DFT (LDA) gives HgSbP in P3m1 a density of states within about 0.2 eV of the Fermi level of 0.297 states/eV per atom and a mean Fermi velocity of 9.712 10⁵ m/s.